Computed values

HSE06 gives P on Si's site next to a vacancy of Si in 4H-SiC (P63mc) (remark: P_Si–v_Si(+1) can rearrange into a lower defect; P_Si–v_Si can rearrange into a lower defect) a (+/0) charge transition level above the VBM of 0.82 eV and a (+/0) charge transition level below the CBM of 2.32 eV.
HSE06 predicts that a Ta atom occupying a Ti lattice site (Ta_Ti) in RbTiO(PO4) (Pna21, No. 33) (4a position with (x, y, z) = (0.13, 0.5, 0.57)) (remark: further charges may be stable) has a (+/0) charge transition level above the VBM of 3.82 eV and a (+/0) charge transition level below the CBM of 0.97 eV.
r2SCAN with HSE06 band edges gives a B interstitial (B_i) in gamma-BiB3O6 (remark: further charges may be stable) a (3+/+) charge transition level above the VBM of 3.55 eV.
HSE06 gives Gd on Ca's site in SrCaO2 (I41/amd) (remark: further charges may be stable; 4f levels left out) a (+/0) charge transition level above the VBM of 5.00 eV and a (+/0) charge transition level below the CBM of 0.02 eV.
HSE06 predicts that a F atom occupying a S lattice site (F_S) in tetragonal Al2S3 (Wyckoff position 16h (0, 0.01, 0.08)) has a (+/0) charge transition level above the VBM of 2.54 eV and a (+/0) charge transition level below the CBM of 0.05 eV.
r2SCAN with HSE06 band edges gives a C atom occupying a N lattice site (C_N) in Mg2ZnN2 (I4/mmm, No. 139) a (3+/2+) charge transition level above the VBM of 0.31 eV, a (3+/2+) charge transition level below the CBM of 1.02 eV, a (0/−) charge transition level above the VBM of 1.12 eV and a (0/−) charge transition level below the CBM of 0.21 eV.
HSE06 gives interstitial H in InAlN2 (Pna21) a (+/0) charge transition level above the VBM of 2.75 eV and a (+/0) charge transition level below the CBM of 0.03 eV.
HSE06 predicts that a Cl atom occupying a C lattice site (Cl_C) in B4C (Cm, No. 8) (2a position with (x, y, z) = (0.57, 0, 0.92)) has a (3+/2+) charge transition level above the VBM of 0.72 eV, a (3+/2+) charge transition level below the CBM of 3.07 eV, a (2+/+) charge transition level above the VBM of 1.19 eV, a (2+/+) charge transition level below the CBM of 2.60 eV, a (+/0) charge transition level above the VBM of 2.23 eV and a (+/0) charge transition level below the CBM of 1.56 eV.
DD-RSH-CAM predicts that the Sb vacancy (V_Sb) in ScGeSbO6 (P42nm, No. 102) has a (4−/5−) charge transition level above the VBM of 3.84 eV and a (4−/5−) charge transition level below the CBM of 1.26 eV.
DD-RSH-CAM gives C on As's site in BaMgAsF (P4/nmm) a (+/0) charge transition level above the VBM of 0.53 eV, a (+/0) charge transition level below the CBM of 2.10 eV, a (0/−) charge transition level above the VBM of 1.59 eV and a (0/−) charge transition level below the CBM of 1.05 eV.
r2SCAN with HSE06 band edges gives the Mg vacancy (V_Mg) in ordered Mg0.25Zn0.75Se (I-42m, No. 121) (remark: further charges may be stable) a (−/2−) charge transition level above the VBM of 1.30 eV and a (−/2−) charge transition level below the CBM of 1.38 eV.
HSE06 gives a N atom occupying an O lattice site (N_O) in orthorhombic CaZrO3 (on the 8d position, fractional coordinates 0.2, 0.56, 0.7) a (3+/2+) charge transition level above the VBM of 1.72 eV, a (3+/2+) charge transition level below the CBM of 3.94 eV, a (0/−) charge transition level above the VBM of 2.18 eV and a (0/−) charge transition level below the CBM of 3.48 eV.
HSE06 predicts that Ba on Hf's site next to Ti on Hf's site in monoclinic HfO2 (P21/c) has a (2−/3−) charge transition level above the VBM of 4.49 eV and a (2−/3−) charge transition level below the CBM of 1.20 eV.
r2SCAN with HSE06 band edges predicts that a Li interstitial (Li_i) in Li4UO5 (I4/m, No. 87) has a (+/0) charge transition level above the VBM of 2.90 eV and a (+/0) charge transition level below the CBM of 1.13 eV.
HSE06 gives Al on Mg's site in magnesite (MgCO3) (R-3c) (remark: further charges may be stable) a (+/0) charge transition level above the VBM of 6.77 eV and a (+/0) charge transition level below the CBM of 0.40 eV.
r2SCAN with HSE06 band edges predicts that the Te vacancy (V_Te) in Sc6TeO12 (R-3, No. 148) (remark: further charges may be stable) has a (4+/3+) charge transition level above the VBM of 0.88 eV, a (4+/3+) charge transition level below the CBM of 4.52 eV, a (3+/2+) charge transition level above the VBM of 1.68 eV, a (3+/2+) charge transition level below the CBM of 3.72 eV, a (2+/+) charge transition level above the VBM of 1.77 eV and a (2+/+) charge transition level below the CBM of 3.63 eV.